Calculated properties

amorphous Co0.68B0.26Ta0.06 by DFT (r2SCAN) (remark: a learned potential made the glass; this method failed its lab check) → vibrational thermal conductivity at 300 K 0.76 W/m·K
amorphous Fe0.74Zr0.13Si0.07Co0.06 by DFT (r2SCAN) (remark: a learned potential made the glass; some cells are partly ordered; this method failed its lab check) → vibrational thermal conductivity at 300 K 0.80 W/m·K
amorphous Co0.69Fe0.17Ta0.14 by DFT (r2SCAN) (remark: a learned potential made the glass; some cells are partly ordered; this method failed its lab check) → vibrational thermal conductivity at 300 K 0.70 W/m·K
amorphous Zr55Zn40Co5 by DFT (r2SCAN) (remark: a learned potential made the glass; this method failed its lab check) → vibrational thermal conductivity at 300 K 0.63 W/m·K
amorphous Fe0.76P0.24 by DFT (r2SCAN) (remark: a learned potential made the glass; this method failed its lab check) → vibrational thermal conductivity at 300 K 0.85 W/m·K
amorphous Co0.73Nb0.16Si0.11 by DFT (r2SCAN) (remark: a learned potential made the glass; this method failed its lab check) → vibrational thermal conductivity at 300 K 0.84 W/m·K
amorphous Co66P24B10 by DFT (r2SCAN) (remark: a learned potential made the glass; this method failed its lab check) → vibrational thermal conductivity at 300 K 0.82 W/m·K
amorphous Co45B22Fe18Sc15 by DFT (r2SCAN) (remark: a learned potential made the glass; this method failed its lab check) → vibrational thermal conductivity at 300 K 0.80 W/m·K